First-principles data

LiO6OsPm2 (P2_1/c, monoclinic)
functional: r²SCAN shifted to the HSE06 gap
remark: 4f levels left out
computed absorption onset energy minus bandgap: 0.28 eV
threshold energy for direct absorption of 10 per micrometer: 2.88 eV
α_dir(589 nm): 0.00 per μm
maximum theoretical PV efficiency for a 0.5-micrometer-thick absorber (direct absorption only): 8.0 %

NaMoO3(IO3) (P21)
functional: r²SCAN
conduction-band effective mass: 0.94 m_e

Ba2MgS2I2 (I4/mmm)
functional: BLYP+D3(BJ)
conduction-band effective mass: 0.43 m_e

tetra-auricupride (AuCu)
functional: r²SCAN
crystal density: 14.89 g/cc
signed distance to the hull of all other phases (positive above): -7 meV/atom
E_coh: 3.71 eV atom⁻¹
Fermi-level density of states: 0.28 per eV per atom
experiment: AuCu (tetra-auricupride, P4/mmm): density 15.03 g/cm³

(001)-oriented Ge4IrLa2Rh3 surface (P-4m2, tetragonal), terminated by La over Ge and, on the other side, terminated by Ge over 2 Rh
functional: r²SCAN
averaged surface energy E_surf: 1.12 J/m^2
mean surface stress (f_xx + f_yy)/2 (tension positive): 0.7 N/m

VW2 (I4/mmm, tetragonal)
functional: r²SCAN
g(E_F): 0.43 per eV per atom

Cl3Cs2FH2 (Fmm2, orthorhombic), uniaxial strain ∥ [100]: +2.4%
functional: HSE
computed min. direct gap: 6.059 eV

B3Ca4KO9 (Ama2, orthorhombic), Ca-on-K antisite, in the growth limit that most favours this defect
functional: r²SCAN with HSE06 band edges
formation energy ΔE_f with the Fermi level at the center of the bandgap: -0.27 eV

alpha-Ti (P63/mmc), dilute Cu solute
functional: r²SCAN
remark: it replaces Ti
E_sol relative to the pure solute element: 0.18 eV
E_sol at the solubility limit: 0.53 eV
ΔV on adding the solute: -6.5 Å³ per solute atom
maximum binding energy between the solute and a neighbouring vacancy: 0.22 eV

CaO3Ti (R3c, rhombohedral)
functional: SG4
mean electronic dielectric constant ε_∞: 5.798
long-wavelength index of refraction (isotropic average): 2.408
optical birefringence (extraordinary minus ordinary): -0.095
experiment: CaO3Ti (Pnma): electronic permittivity 6 (from n squared); CaO3Ti (orthorhombic, Pnma): refractive index 2.33 (at 589 nm); CaO3Ti (perovskite, Pnma): size of the birefringence 0.017 (at 589 nm)

alpha-Al2O3 (R-3c), interstitial Zn
functional: r²SCAN with HSE06 band edges
remark: further charges may be stable
ZPL energy for hole capture by the 0 charge state: 6.57 eV
average phonon energy for hole capture in charge state 0: 77 meV

clinopyroxene GeMgO3, temp. 600 K
functional: r²SCAN
lattice thermal conductivity: 6.2 W/m-K
lattice contribution to thermal conductivity in the isotopically pure limit: 6.2 W/m-K
lattice thermal conductivity at a grain size of 100 nm: 4.6 W/m-K
lattice thermal diffusivity α_L: 1.8 mm²/s
C_V per unit volume: 3.45 MJ/(m³ K)
heat-capacity-weighted anharmonic linewidth (% of frequency): 2.8

Na2S4SnZn (Pmn2_1, orthorhombic)
functional: HSE
ΔH_f: -0.9 eV atom⁻¹

MgNiO6Sn2 (R3, rhombohedral)
functional: r²SCAN
total magnetic moment per atom: 0.2 μB/atom

F6PuTi (P-1, triclinic)
functional: HSE
computed smallest valence-to-conduction band separation at the same k-point: 3.10 eV

Li2TaBiO6 (R3)
functional: MS1
ΔH_f: -2.0 eV atom⁻¹